CdBeS$_2$ in #33, Be interstitial (Be$_{\mathrm{i}}$); r²SCAN with HSE06 band edges; emission FWHM at 300 K for hole capture in charge state +1 0.54 eV
Fe$_4$Zn in #69; DFT-r2SCAN; real part ε$_1$ of the complex permittivity for 633 nm light -5.6; Im(ε) at 633 nm 17
Rb5SbO4Cl2 in Amm2; r²SCAN+rVV10; electron DOS mass m$_{de}$ 0.54 m_0; N$_c$ at 300 K 1e+19 per cm³; E$_{CB2}$ − E$_{CB1}$ 2.07 eV; hole effective mass m$_h$* 4.9 m_0; m*$_{DOS}$,h 13 m_0; effective density of states for holes at T = 300 K 1.2e+21 per cm³
La$_3$LuSc$_2$O$_9$ in #156, -2% biaxial strain in the (0001) plane; DFT-HSE06; volume 13.8 Å3/atom
Rb$_3$Er$_3$PaS$_8$ in #166; r²SCAN+rVV10 shifted to the HSE06 gap; n$_{⊥c}$ (λ = 589 nm) 2.29; RI at 589 nm (along c) 2.07
amorphous Si38Hf34Al28 oxide; r²SCAN+rVV10 (remark: a learned potential made the glass); density ρ 4.829 g/cm³; Young's modulus E 100.607 GPa; mean number of nearest neighbours around a cation 4.831; avg. bond length 1.875 Å; formation energy per atom (E$_{form}$) -3.253 eV/atom
Sr$_2$FeCuSn$_4$ in #38; DFT-r2SCAN; modulus of rigidity 28.7 GPa; elastic modulus 73.0 GPa; Poisson's coefficient ν 0.27; density ρ 6.18 g/cm³; bulk modulus 51.6 GPa; universal anisotropy factor A$_U$ 0.31
Sc$_3$O$_3$Se in #148; DFT-HSE06; calculated minimum direct band gap 1.38 eV; calculated energy gap including spin-orbit interaction 0.70 eV
NiSnSe4 in Imma; DFT-r2SCAN; solar absorptance of an opaque sample 60 %; luminous transmittance of a 10 nm thick film 50 %; bandwidth of hyperbolic dispersion 0.00 eV; average interband contribution to Im(ε) in the 800–2500 nm range 13
Ta$_3$Cr in #71; DFT-r2SCAN; CIELAB lightness 78; a* coordinate in CIELAB color space 1; b* -2; CIE 1976 a,b chroma 2
Na3YPu2Se6 in C2/m; r²SCAN+rVV10 shifted to the HSE06 gap; zero-frequency electronic refractive index 2.32; electronic dielectric constant 5.36; n(589 nm) 2.48; long-wavelength Δn 0.213; birefringence at a wavelength of 589 nm 0.323; energy at which direct absorption first reaches 1 per micrometre 2.49 eV
Ca$_2$PdRuO$_6$ in #12; DFT-r2SCAN; d ln M/d ln V 1.12; bulk modulus 165 GPa